r²SCAN run on orthorhombic AlGa5Sc6 (space group Immm) finished: unit-cell volume = 449.3 Å³, number of formula units Z = 2
vdW-DF3-opt1 run on CsTaOBrF3 (space group P1) finished: unit-cell volume (Z = 1) = 151.8 Å³, volume per atom = 21.68 Å³
LDA run on tetragonal Ni2Sb2Sr (space group P-4m2) finished: unit-cell volume = 100.3 Å³, number of atoms in the cell = 5
PBE run on monoclinic BaCa5 (space group C2/m) finished: unit-cell volume (Z = 2) = 543.4 Å³, volume per atom = 45.28 Å³
MACE-MPA-0 (machine-learned potential) run on MoCo2B4 (space group Immm) finished: unit-cell volume = 114.6 Å³, number of formula units Z = 2, volume per atom = 8.186 Å³
r²SCAN run on MgAlSiAs3 (space group C2221) finished: unit-cell volume = 556.3 Å³, number of atoms in the cell = 24
LDA run on orthorhombic cobalt antimony sulfide (space group Pca21) finished: unit-cell volume = 190.0 Å³, number of formula units Z = 4
r2SCAN-L run on tetragonal AgRu2Ta (space group I-4m2) finished: unit-cell volume (8 atoms) = 123.7 Å³
HSE06 run on monoclinic BaIn2P2 (space group P21/m) finished: unit-cell volume (20 atoms) = 551.4 Å³
PBE+D3 run on InGaAlP3 (space group P3m1) finished: unit-cell volume (Z = 2) = 268.3 Å³
rVV10 run on 2H-tantalum disulfide finished: unit-cell volume = 118.9 Å³, number of atoms in the cell = 6
r2SCAN+rVV10 run on rhombohedral CaSb2Sn2 (space group R-3m) finished: unit-cell volume (hexagonal axes) = 455.9 Å³, number of formula units Z = 3
r²SCAN run on orthorhombic BGa3O6 (space group Pnma) finished: unit-cell volume = 367.2 Å³, number of formula units Z = 4
r²SCAN run on monoclinic manganese disulfide (space group P21/c) finished: unit-cell volume (12 atoms) = 162.5 Å³, volume per atom = 13.54 Å³
r2SCAN+rVV10 run on Hf3Co4Zn (space group R-3m) finished: unit-cell volume (hexagonal axes, Z = 3) = 347.0 Å³
r²SCAN run on monoclinic Ni4Pt3Rh2 (space group C2/m) finished: unit-cell volume = 236.0 Å³, number of atoms in the cell = 18
CHGNet 0.3.0 (machine-learned potential) run on rhombohedral Co3CuTa2 (space group R-3m) finished: unit-cell volume (hexagonal axes) = 230.7 Å³, number of formula units Z = 3, volume per atom = 12.82 Å³
PBEsol run on tetragonal Fe4NiPt2 (space group I4mm) finished: unit-cell volume (14 atoms) = 171.3 Å³
r²SCAN run on LiMgHfH5 (space group P3m1) finished: unit-cell volume = 74.48 Å³, number of formula units Z = 1
r2SCAN+SOC run on Y6SbAs3Se2 (space group C2) finished: unit-cell volume = 606.9 Å³, number of formula units Z = 2, volume per atom = 25.29 Å³
r²SCAN run on tetragonal Al2GaTi5 (space group I4/mmm) finished: unit-cell volume (16 atoms) = 257.8 Å³, volume per atom = 16.11 Å³
PBEsol run on orthorhombic H2Na7O12P3 (space group Pmn21) finished: unit-cell volume (48 atoms) = 632.2 Å³
r2SCAN+rVV10 run on monoclinic GeLiSbTe3 (space group Cc) finished: unit-cell volume (Z = 4) = 677.3 Å³
r²SCAN run on monoclinic Al5NiTi2 (space group P2) finished: unit-cell volume = 121.0 Å³, number of atoms in the cell = 8
vdW-DF2 run on skutterudite rhodium triarsenide finished: unit-cell volume = 699.2 Å³, number of atoms in the cell = 32
PBEsol run on tetragonal MnPb4Se4Te (space group I-4) finished: unit-cell volume = 580.1 Å³, number of formula units Z = 2, volume per atom = 29.00 Å³
r2SCAN+rVV10 run on rhombohedral C3Sn2 (space group R3m) finished: unit-cell volume (hexagonal axes) = 424.4 Å³, number of formula units Z = 6, volume per atom = 14.15 Å³
r2SCAN+D3(BJ) run on LuSbO4 (space group I41/a) finished: unit-cell volume (24 atoms) = 287.3 Å³, volume per atom = 11.97 Å³
SevenNet-l3i5 (machine-learned potential) run on cubic Ba2MnO6Ti (space group Fm-3m) (remark: not the ground state) finished: unit-cell volume (Z = 4) = 514.8 Å³
PBEsol+D3 run on orthorhombic SSeSi (space group Ima2) (remark: doubtful: it relaxed to a cell whose proportions differ from the given one's by over 8%) finished: unit-cell volume (Z = 4) = 294.3 Å³
LDA run on cubic potassium antimonide finished: unit-cell volume (16 atoms) = 553.4 Å³, volume per atom = 34.59 Å³
r2SCAN+rVV10 run on Zn2InGaAs2Te2 (space group Pm) finished: unit-cell volume = 213.0 Å³, number of atoms in the cell = 8